Computed values

tetragonal Nb$_2$Ge [No. 140]
functional: DFT (r2SCAN)
average QTAIM charge of Nb: 0.63 e
average QTAIM charge of Ge: -1.27 e

Sr3Ag2In4 [C2/m]
functional: DFT (r2SCAN)
average QTAIM charge of Sr: 1.35 e
average QTAIM charge of Ag: -0.81 e
average QTAIM charge of In: -0.61 e

orthorhombic RbAg$_2$AuSe$_2$ [No. 58]
functional: r2SCAN+rVV10
average QTAIM charge of Rb: 0.80 e
average QTAIM charge of Ag: 0.29 e
average QTAIM charge of Au: -0.12 e
average QTAIM charge of Se: -0.63 e

Sc2RuZn3 [P63/mmc]
functional: DFT (r2SCAN)
average QTAIM charge of Sc: 1.49 e
average QTAIM charge of Ru: -1.55 e
average QTAIM charge of Zn: -0.47 e

La4IrIn [C2/c]
functional: DFT (r2SCAN)
average QTAIM charge of La: 0.90 e
average QTAIM charge of Ir: -1.83 e
average QTAIM charge of In: -1.77 e

monoclinic Cd$_3$O$_2$Cl$_2$ [No. 14]
functional: DFT (r2SCAN)
average QTAIM charge of Cd: 1.25 e
average QTAIM charge of O: -1.19 e
average QTAIM charge of Cl: -0.69 e

Y3PdAl5 [P-62m]
functional: DFT (r2SCAN)
average QTAIM charge of Y: 1.52 e
average QTAIM charge of Pd: -2.56 e
average QTAIM charge of Al: -0.40 e

KNbMoO6 [P3]
functional: DFT (r2SCAN)
average QTAIM charge of K: 0.90 e
average QTAIM charge of Nb: 2.79 e
average QTAIM charge of Mo: 2.83 e
average QTAIM charge of O: -1.09 e